First-principles data

| formula | symmetry | case | theory | remark | result | experimental value |
|---|---|---|---|---|---|---|
| Ga₃ScO₃ | P2₁/m | - | DFT-r2SCAN | - | ΔHf -1.9 eV atom⁻¹ | - |
| Al₂GaSrLiN₄ | P4₂/m | - | the Bethe-Salpeter equation (on r²SCAN's bands) | - | Bethe-Salpeter binding energy Eb of the first singlet exciton 0.361 eV; energy difference ΔE between the first non-dark singlet state and the lowest singlet state 0.000 meV | - |
| cesium hexafluororhenate(IV) | Fm3̄m | - | DFT-HSE06 | - | theoretical smallest valence-to-conduction band separation at the same k-point 4.17 eV | - |
| LaYO₃ | R32 | - | DFT-PBEsol | - | ΔHf -3.5 eV atom⁻¹ | - |
| Ti2PdSb | P4/mmm | - | DFT-r2SCAN | - | 5p orbital population per Sb atom (occupied states) 3.7; EF-referenced center of mass of the occupied Sb 5p partial DOS -4.38 eV | - |
| ScAgSeS | R3m | - | r²SCAN + spin-orbit coupling | - | ratio of a-axis electrical conductivity to relaxation time at 900 K without doping 0.0055 ×10¹⁸ per Ω m s; intrinsic σ/τ along c at 900 K 0.0033 ×10¹⁸ per Ω m s | - |
| PrKF₄ | Pnma | (1 0 0)-oriented surface, outermost layer half a layer of F, subsurface 2 F and F, from the bulk band edges | DFT-HSE06 | 4f levels left out | surface EA 0.2 eV | - |
| W2CuGaAl4 | P-4m2 | - | Meep, on r²SCAN | - | 365 nm extinction ratio as a wire-grid polarizer 53.9 dB; wire-grid polarizer transmittance at 365 nm 57 % | - |
| BaLu2O4 | Cmcm | - | DFT-PBEsol | - | mean atomic volume 15 Å³ per atom | - |
| La2MgCo5B2 | P4/mbm | - | DFT-r2SCAN | - | Vzz(La) 37.5 ×10²¹ V/m²; quadrupole asymmetry parameter for lanthanum 0.36; magnitude of CQ(La) 187 MHz; highest ν_NQR(La) 39.5 MHz; Vzz(Mg) 0.45 ×10²¹ V/m²; quadrupole asymmetry parameter for magnesium 0.42 | - |
| Zn₃Pt | I4/mmm | - | first-order quasi-harmonic phonons in HSE06 (with r²SCAN's k-mesh correction) | - | HSE06 equilibrium volume at 300 K with phonon contributions 14.48 Å³ per atom; fraction of the positive contribution to thermal expansion canceled by modes with negative Grüneisen parameters at 300 K (HSE06) 0.00 % | - |
| InNbZr₂ | P4/mmm | - | MACE-MPA-0 (machine-learned potential) | - | lowest zone-centre optic mode frequency (negative when imaginary) 110.4 cm-1 | - |
| MgPd5Zn4 | P4/mmm | - | DFT-r2SCAN | - | absorption cross section per unit volume of a small sphere in water from 400 to 700 nm 26 μm²/μm³; absorption cross section per unit volume of a small sphere in water from 700 to 1350 nm 4.8 μm²/μm³ | - |
| Mg₂YbSb₂ | P3̄m1 | - | r²SCAN+rVV10 | - | absorption cross section per unit volume of a small sphere in water from 400 to 700 nm 3.2 μm²/μm³; absorption cross section per unit volume of a small sphere in water from 700 to 1350 nm 1.9 μm²/μm³ | - |
| InPdCoHf | P4̄3m | - | BEEF-vdW | doubtful: it includes the strain energy of another functional's geometry | ΔHf -0.4 eV atom⁻¹ | - |
| FrRb2Au3Bi2 | R-3m | Ge substituting for Bi, 1 in 8 | HLE17 | doubtful: the moment doesn't fit the electron count, so bands are partly filled on this k-mesh | total spin magnetic moment of the cell 0.750 μB; highest spin magnetic moment among all atomic sites 0.147 μB | - |
| C₆H₁₄AgClN₂O₄ | P2₁/m | - | r²SCAN+rVV10 | - | 4d orbital population per Ag atom (occupied states) 9.8; Ag 4d-band center vs. VBM (occupied states) -1.86 eV; 2p orbital population per C atom (occupied states) 2.9; C 2p-band center vs. VBM (occupied states) -4.54 eV; 2p orbital population per O atom (occupied states) 4.7; O 2p-band center vs. VBM (occupied states) -3.78 eV | - |
| rock-salt lithium chloride | - | - | DFT-r2SCAN | - | B0 35 GPa | bulk modulus 31.68 GPa (NaCl structure, 298 K, from single-crystal elastic constants) |
| Pt₂IrLa₃ | C2/m | - | DFT-r2SCAN | - | absorptive part of the interband relative permittivity at 0.5 eV 22; absorptive part of the interband relative permittivity at 0.75 eV 25; absorptive part of the interband relative permittivity at 1 eV 20; absorptive part of the interband relative permittivity at 1.25 eV 21; absorptive part of the interband relative permittivity at 1.5 eV 17; absorptive part of the interband relative permittivity at 2 eV 8.2 | - |
| tetragonal zirconia-type HfO₂ (101) with a Ta (110) overlayer | - | - | r²SCAN+rVV10 with HSE06 band edges | - | n-type SBH 2.00 eV | - |
| AuAg₃Ti₄Zr₄ | I4mm | - | SevenNet-l3i5 (machine-learned potential) | without LO-TO splitting | highest optical phonon frequency at Γ 220 cm-1 | - |
| SnCeNa₂Br₈ | P2/m | - | r²SCAN+rVV10 | - | current spin polarization -15 % | - |
| SnMgK₂S₄ | I4̄ | - | r²SCAN+rVV10 | - | E_hull 15 meV/atom; cohesive energy Ec 3.67 eV atom⁻¹; ρ_calc 2.66 g/cm³; formation energy with SOC -1.235 eV atom⁻¹ | - |
| VTl₃Na₃Cl₈ | R3̄m | - | r²SCAN+U+rVV10 shifted to the HSE06 gap | - | refractive index at 589 nm (E ⊥ c) 1.85; refractive index along the c axis at 589 nm 1.93 | - |